First-principles data

c-BN(110)–TaB interface
functional: r2SCAN
interfacial energy per unit area (γ_int): 4.34 J/m2